1. TaMo2CN2 (space group #156): PET-MAD-S 1.6 (machine-learned potential) elastic stiffness constant C44 148.1 GPa, Poisson's ratio νH in the Hill approximation 0.248, longitudinal wave speed cL in a polycrystal 6.662 km s⁻¹, polycrystalline shear wave velocity 3.854 km s⁻¹, θD from elastic constants 581.8 K
2. Ge3C (space group #156): LDA enthalpy of formation 0.55 eV per atom
3. β-germanium(II) telluride: r2SCAN+rVV10 computed bandgap 0.12 eV; vs measured: GeTe (R3m): optical gap = 0.8 eV (crystalline, approximate absorption edge, probably Burstein-shifted above the true gap)
4. RbLi2Br3 (space group #36): r²SCAN ρ_calc 3.00 g/cm^3, energy relative to competing phases 19 meV per atom, atomization energy per atom 3.13 eV per atom
5. Li2HgOF2 (space group Cmc21): r²SCAN ρ_calc 5.57 g/cm^3, energy relative to competing phases 113 meV per atom, atomization energy per atom 3.50 eV per atom
6. LaBeSi (space group #109): r²SCAN ρ_calc 4.77 g/cm^3, energy relative to competing phases 41 meV per atom, atomization energy per atom 4.70 eV per atom, density of states at the Fermi level 0.43 per eV per atom
7. ordered Ga0.25Al0.75Sb0.75As0.25 (space group #6): WC direction-averaged hole mass mh (harmonic mean) 0.169 m₀
8. Cs3BAs2 (space group #71): r2SCAN+rVV10 computed bandgap 1.78 eV; vs measured: Cs3BAs2 (monoclinic): band gap = 1.8 eV (single crystal)